Computed values

crystal; space group; theory; result
InTa3Se2; P4/mmm; DFT (PBEsol); "volume of the unit cell 117.1 Å³; number of formula units Z 1"
Si(SO₄)₂; Pnnm; HSE06 hybrid DFT; "volume of the unit cell (22 atoms) 237.2 Å³; volume per atom 10.78 Å³"